Calculated properties

According to r²SCAN+rVV10, BaMgSb₂ (P4/nmm) has an average volume of barium atoms by Bader partitioning of 29.1 Å³, an average volume of magnesium atoms by Bader partitioning of 7.2 Å³ and an average volume of antimony atoms by Bader partitioning of 45.9 Å³.

According to r²SCAN, ScTaSn (P4/nmm) has a TC of 72 K, a mean-field critical temperature of 122 K, a θCW of 122 K and an energy width of the spin-wave spectrum of 229 meV.

According to r²SCAN, half-Heusler zirconium nickel tin (F4̄3m) has an electron Fröhlich coupling constant of 0.196, a binding energy of the electron polaron of 6.2 meV, a conduction-band polaron mass of 0.63 mₑ, a valence-band Fröhlich constant of 0.240, a polaron binding energy for holes of 7.6 meV and a hole polaron effective mass of 1.0 mₑ.

At the r²SCAN+rVV10 with HSE06 band edges level, an O substitutional on Sb (OSb) in RbSb₂ (C2/m) (lattice site 4i, frac. coords [0.43, 0, 0.18]) shows a (0/1−) charge transition level above the VBM of 0.08 eV and a (0/1−) charge transition level below the CBM of 0.80 eV.

At the r²SCAN level, amorphous Mg0.8Al0.2O1.1 on 4H-SiC (remark: a learned potential made the glass) shows an insulator mass density ρ of 2.866 g/cm^3 and an optical dielectric constant of the insulator of 2.799.

At the r²SCAN level, Ag₅Se₂F₂ (C2/m) (remark: metallic, and in good metals electrons carry most of the heat) shows a Pugh's ratio B/G of 5.03, a longitudinal sound velocity of 3.03 km s⁻¹, a vt of 1.20 km s⁻¹, an average speed of sound of 1.36 km s⁻¹, a TD of 151 K and a glass limit of κ_lat of 0.42 W/m·K.

According to r²SCAN, VSi₂ on a Si(001) substrate, with interfacial Ga has a specific interfacial energy of 1.67 J m-2.

According to PBEsol, CdPt5P (P4/mmm) (on the lattice of MgPt5P) has a density of states within about 0.2 eV of the Fermi energy of 0.446 states/eV per atom.

According to r²SCAN+U, Mg₃MnO₄ (Cmmm) has a mean atomic volume of 9.8 Å³ per atom.

According to DD-RSH-CAM, Ca2AlTaO6 (Fm-3m) (on the lattice of Sr2AlTaO6) has a calculated lowest direct band-gap energy E_dir of 6.328 eV.

According to r²SCAN, Ca5TiN4F2 (Amm2) has an average volume of calcium atoms by Bader partitioning of 13.2 Å³, an average volume of titanium atoms by Bader partitioning of 8.8 Å³, an average volume of nitrogen atoms by Bader partitioning of 20.0 Å³ and an average volume of fluorine atoms by Bader partitioning of 16.0 Å³.

According to r²SCAN, Ag₂Au₃In (Pmmn) has an Ag 4d projected DOS at the Fermi level (states/eV per Ag atom) of 0.046, an Au 5d projected DOS at the Fermi level (states/eV per Au atom) of 0.082, an In 5s projected DOS at the Fermi level (states/eV per In atom) of 0.12 and an In 5p projected DOS at the Fermi level (states/eV per In atom) of 0.49.